Calculated properties

compound & space group & functional & result \\
\hline
VTaSi₂As₂ & P4mm & HISS & unit cell volume 88.65 Å³; number of formula units Z 1 \\
fcc Ti & - & PBEsol & unit cell volume (4 atoms) 66.96 Å³ \\
Zn₁₁Pd₆Ce₂ & R3̄m & PBE & unit cell volume (hexagonal axes) 947.3 Å³; number of atoms in the cell 57; volume per atom 16.62 Å³ \\
BaSrTi2O6 & Pmm2 & r²SCAN & unit-cell volume 124.7 Å³; number of atoms in the cell 10 \\
GaInPAs & P3m1 & PBEsol & cell volume 96.06 Å³; number of formula units Z 1 \\
Au₄Pd₄Zr & I4/mmm & r²SCAN & cell volume 298.6 Å³; number of formula units Z 2; volume per atom 16.59 Å³ \\
GaAlAu₄Mg₂Ca₂ & C222 & AM05 & unit cell volume (20 atoms) 416.8 Å³ \\
Zn₂Cu₂NiCa & Amm2 & r²SCAN & unit cell volume 182.9 Å³; number of atoms in the cell 12 \\
InPdNb₃Hf & P1 & PBEsol & unit cell volume 214.5 Å³; number of formula units Z 2 \\
Mg₂Si₂P₃Sb & C2 & PET-OMat-S (machine-learned potential) & unit cell volume 371.7 Å³; number of atoms in the cell 16 \\
ZnSiN₂ & R3̄m & r²SCAN & volume of the conventional unit cell (hexagonal axes) 102.8 Å³; number of formula units Z 3; volume per atom 8.563 Å³ \\
Zn₃MgBa₄Ge₄ & Imm2 & PBEsol & conventional cell volume (24 atoms) 659.1 Å³ \\
Al₇Ga₉O₂₄ & P1 & r²SCAN & cell volume 387.6 Å³; number of formula units Z 1 \\
NbMg₂O₃ & C2/m & CHGNet 0.3.0 (machine-learned potential) & unit cell volume 121.8 Å³; number of formula units Z 2 \\
CuVBr₂F & P2/m & r²SCAN & unit cell volume (Z = 1) 102.3 Å³ \\
ZrLi₄O₄ & Cmcm & PBEsol & unit cell volume (Z = 4) 381.2 Å³; volume per atom 10.59 Å³ \\
beta-Li₃Sb & - & MS2 & unit cell volume 275.4 Å³; number of atoms in the cell 16; volume per atom 17.21 Å³ \\
NiSr₃N₃ & Cmcm & PBEsol & unit cell volume (28 atoms) 482.7 Å³; volume per atom 17.24 Å³ \\
TiSn₃S₄Se₄ & P3̄m1 & r²SCAN+D3(BJ) & cell volume 284.2 Å³; number of atoms in the cell 12 \\
Sn₄Cu₄Th₃ & Immm & PBEsol & cell volume V 469.3 Å³; number of atoms in the cell 22 \\
Cd2Zn6SeS5Te2 & Cm & Stillinger-Weber (force field) & unit-cell volume 755.8 Å³; number of atoms in the cell 32; volume per atom 23.62 Å³ \\
InGa4N4Sb & Imm2 & r²SCAN & conventional cell volume 294.7 Å³; number of atoms in the cell 20 \\
CuNi₂Zr₃ & P4/mmm & r²SCAN & unit cell volume (6 atoms) 99.57 Å³ \\
In₄P₃Bi & I4̄2m & r²SCAN & unit cell volume (Z = 2) 454.9 Å³; volume per atom 28.43 Å³ \\